DFT results

Task: estimate the PBEsol result for MoNi$_{4}$ (I4/m).
Answer: volume of the conventional unit cell 112.2 Å³ and number of formula units Z 2

Q: What does r2SCAN give for MgS$_{2}$O$_{6}$ (P2$_{1}$/c)?
A: The volume of the unit cell is 233.8 Å³ and the number of formula units Z is 2.

Q: What does PBE give for Li$_{2}$GeO$_{3}$ (lithium metagermanate) (Cmc2$_{1}$)?
A: The unit cell volume is 269.6 Å³ and the number of atoms in the cell is 24.

Task: estimate the PBEsol result for Sc$_{3}$CoAu$_{2}$ (P4/mmm).
Answer: cell volume V (Z = 1) 105.0 Å³

Task: estimate the r2SCAN-L result for cubic BaNbO$_{3}$.
Answer: unit cell volume (Z = 1) 69.12 Å³ and volume per atom 13.82 Å³

Task: estimate the r2SCAN+rVV10 result for Sr2Pd2Ag (C2/m).
Answer: unit cell volume 239.7 Å³ and number of atoms in the cell 10

Task: estimate the r2SCAN result for Tb$_{2}$Se$_{3}$ (terbium sesquiselenide) (Fddd).
Answer: unit cell volume 2347 Å³, number of formula units Z 16 and volume per atom 29.34 Å³

Task: estimate the r2SCAN result for NaMn$_{2}$Ge$_{2}$ (I4/mmm).
Answer: unit cell volume 188.0 Å³, number of formula units Z 2 and volume per atom 18.80 Å³

Task: estimate the r2SCAN result for SiGeN$_{2}$O (P1).
Answer: unit cell volume (10 atoms) 122.1 Å³

Task: estimate the PBEsol result for ordered Pb$_{2}$CdSe$_{0.5}$Te$_{2.5}$ (P3m1).
Answer: unit cell volume (12 atoms) 363.4 Å³

Q: What does r2SCAN give for TaFe$_{4}$In (F$\bar{4}$3m)?
A: The cell volume V (Z = 4) is 331.0 Å³.

Task: estimate the r2SCAN+rVV10 result for Cs$_{2}$RhO$_{3}$ (Immm).
Answer: unit cell volume 251.5 Å³ and number of atoms in the cell 12

Q: What does r2SCAN give for Pd9Mg2Cd (P-3m1)?
A: The cell volume V is 185.1 Å³, the number of atoms in the cell is 12 and the volume per atom is 15.43 Å³.

Task: estimate the r2SCAN+D3(BJ)-ATM result for Ca4Au2AsP (P2/m).
Answer: volume of the conventional unit cell 212.5 Å³ and number of atoms in the cell 8

Q: What does r2SCAN+rVV10 give for GaF$_{3}$·3H$_{2}$O (R3m)?
A: The volume of the conventional unit cell (hexagonal axes) is 335.8 Å³, the number of formula units Z is 3 and the volume per atom is 8.610 Å³.

Q: What does r2SCAN give for Bi$_{2}$CoCrO$_{6}$ (R3)?
A: The volume of the conventional unit cell (hexagonal axes) is 345.0 Å³, the number of formula units Z is 3 and the volume per atom is 11.50 Å³.

Q: What does PET-OMAD-S (machine-learned potential) give for Ge$_{5}$Sn (I$\bar{4}$m2)?
A: The unit cell volume (Z = 2) is 296.0 Å³.

Task: estimate the PET-MAD-S 1.6 (machine-learned potential) result for Mg$_{2}$Cd$_{2}$ZnHgTe$_{6}$ (C2).
Answer: unit cell volume 804.3 Å³ and number of formula units Z 2

Q: What does r2SCAN+rVV10 give for Co$_{2}$CrS$_{4}$ (I$\bar{4}$2m) (remark: doubtful)?
A: The volume of the conventional unit cell is 268.4 Å³, the number of atoms in the cell is 14 and the volume per atom is 19.17 Å³.

Task: estimate the PBE result for VNiSi (Pnma).
Answer: volume of the unit cell 146.5 Å³, number of atoms in the cell 12 and volume per atom 12.21 Å³

Q: What does PBEsol give for In2GaNAs2 (Imm2)?
A: The cell volume V (12 atoms) is 256.4 Å³ and the volume per atom is 21.37 Å³.

Task: estimate the LDA result for Pd$_{5}$Ag$_{2}$Au (Cmmm).
Answer: volume of the conventional unit cell 237.9 Å³ and number of formula units Z 2

Task: estimate the TM result for KScSTe (R3m).
Answer: unit-cell volume (hexagonal axes) 321.8 Å³ and number of atoms in the cell 12

Q: What does r2SCAN give for Rb$_{2}$PtC$_{2}$ (P$\bar{3}$m1)?
A: The unit cell volume is 131.4 Å³ and the number of atoms in the cell is 5.